Simulation summary

Compound & Space group & Method & Result \\
\hline
In3AlB2N6 & P31m & PET-OMAD-S (machine-learned potential) & unit-cell volume 133.8 Å³; number of atoms in the cell 12 \\
CdScAu & P-62m & DFT-PBEsol & unit cell volume (Z = 3) 174.6 Å³ \\
CuYS2 & Pnma, orthorhombic & DFT-HSE06 & conventional cell volume 335.0 Å³; number of atoms in the cell 16 \\
AgPtBa2N & P4/mmm, tetragonal & DFT-HSE06 & unit cell volume 129.5 Å³; number of atoms in the cell 5 \\
Mo3Si4 & I4/mmm & DFT-r2SCAN & unit cell volume 191.5 Å³; number of atoms in the cell 14 \\
Cd3SeTe2 & Imm2, orthorhombic & PET-MAD-S 1.6 (machine-learned potential) & cell volume (12 atoms) 396.3 Å³ \\
Al5Co4Ir & P4/mmm, tetragonal & DFT (LDA) & unit cell volume (10 atoms) 114.6 Å³ \\
Ca5Mo2Re6O32 & P-1 & DFT-r2SCAN & unit-cell volume (45 atoms) 828.0 Å³ \\